Simulation summary

HSE06 run on BaHfS3 (R-3c) finished: unit cell volume (hexagonal axes) = 739.1 Å³, number of formula units Z = 6
PBEsol run on rhombohedral MnFe3Si4 (No. 146) finished: unit cell volume (hexagonal axes, 24 atoms) = 261.8 Å³, volume per atom = 10.91 Å³
HSE06 run on hexagonal barium titanium oxide finished: unit cell volume (Z = 6) = 392.4 Å³, volume per atom = 13.08 Å³
WC run on Sr2ScO3F (P4/nmm) finished: volume of the unit cell (14 atoms) = 208.1 Å³
MACE-MPA-0 (machine-learned potential) run on Co10NiCu (P3m1) finished: unit-cell volume = 131.7 Å³, number of atoms in the cell = 12
LDA run on trigonal antimony monophosphide (No. 164) (remark: doubtful: it relaxed to a cell whose proportions differ from the given one's by over 8%) finished: unit cell volume = 98.26 Å³, number of atoms in the cell = 4
PBEsol run on CdPbSSe (R3m) finished: volume of the conventional unit cell (hexagonal axes, Z = 3) = 285.0 Å³
PBEsol run on TaMoMn4Al2 (P4/mmm) finished: unit cell volume = 101.4 Å³, number of atoms in the cell = 8